Simulation summary

- K3SrTe [P4/nmm]: DFT-r2SCAN net magnetic moment 0.44 μB/formula unit
- Mn2Co4In3Ga3 [I4/mmm]: DFT-HSE06 (remark: another spin order may be lower) magnetic moment 14.80 μB/formula unit
- MgPd2Sn2 [P-3m1]: DFT-r2SCAN net moment 0.00 μB/formula unit
- AgCoF6 [P-1]: r²SCAN+U+rVV10 magnetic moment 0.00 μB per formula unit
- CaHf4N6 [Cmcm]: DFT-r2SCAN total spin moment 0.00 μB/formula unit
- cobalt indate [Fd-3m]: r²SCAN+U magnetic moment 0.00 μB per formula unit
- Sc3VO6 [R3]: WC (remark: another spin order may be lower) total magnetic moment 2.0 μB/formula unit
- HoBeSi [P-6m2]: DFT-r2SCAN (remark: 4f moments left out) net magnetic moment 0.00 μB/formula unit
- TbPtIn5 [P4/mmm]: DFT-r2SCAN (remark: 4f moments left out) M_tot 0.00 μB per formula unit
- Ca16NdCu31O64 [P-1]: r²SCAN+U (remark: 4f moments left out) total spin moment 0.00 μB per formula unit
- PdFe3F8 [P1]: PBE+U net magnetic moment per f.u. 0.00 μB
- ErSF [P4/nmm]: r²SCAN+rVV10 (remark: 4f moments left out) total magnetic moment per formula unit 0.00 μB
- BaYI5 [P21/m]: r²SCAN+rVV10 net magnetic moment per f.u. 0.00 μB
- HoNi4As2 [P42/mnm]: DFT-r2SCAN (remark: 4f moments left out) net moment 0.00 μB/formula unit
- silver gallium ditelluride [Ibam]: r²SCAN+rVV10 total spin moment per formula unit 0.00 μB
- NaCl-type lithium bromide: DFT-r2SCAN magnetic moment 0.00 μB/formula unit
- NdZr3Ta2 [P-3m1]: DFT-r2SCAN (remark: 4f moments left out) total spin moment 0.00 μB per formula unit
- LaW4O12 [Im-3m]: DFT-PBEsol magnetic moment 0.00 μB per formula unit
- Gd2MnN2 [I4/mmm]: DFT-r2SCAN magnetic moment 10.96 μB per formula unit
- Co3Ni2 [P4/mmm]: DFT-HSE06 total magnetic moment 7.08 μB/formula unit
- TiFeH2 [Cmmm]: DFT-r2SCAN magnetic moment 0.00 μB/formula unit
- Li4CaZn2 [Cmmm]: DFT-r2SCAN total spin moment 0.00 μB/formula unit
- HgTe6 [C2]: r²SCAN+rVV10 magnetic moment 0.00 μB per formula unit
- Li3CaMnAs3 [R-3]: DFT-PBE total magnetic moment 0.00 μB per formula unit
- MgAl2Sb4I8 [P-3m1]: r²SCAN+rVV10 magnetic moment per formula unit 0.00 μB
- Al2GeTe [I-42d]: HSE06+D3 magnetic moment per formula unit 0.00 μB
- Ge2Se3 [R-3m]: optB86b-vdW magnetic moment per formula unit 0.00 μB
- Li2FeP2Se6 [P312]: r²SCAN+rVV10 (remark: another spin order may be lower) magnetic moment 4.00 μB per formula unit
- ScZr [P-6m2]: DFT-r2SCAN total magnetic moment per formula unit 0.29 μB
- BaCaMgWN4 [I-4]: DFT-r2SCAN net magnetic moment 0.00 μB per formula unit
- CoCuAl2 [P4/mmm]: DFT (LDA) magnetic moment per formula unit 0.00 μB
- dimanganese nitride [Pnnm]: MS0 (remark: another spin order may be lower) total magnetic moment 4.74 μB/formula unit